Computed values

r²SCAN+rVV10 shifted to the HSE06 gap predicts that AsCl3P2Sr6 (C2/m) has a refractive index at 589 nm (perpendicular to the ab plane) of 2.47, a refractive index at 589 nm (along b) of 2.60 and a refractive index at 589 nm (along a) of 2.60.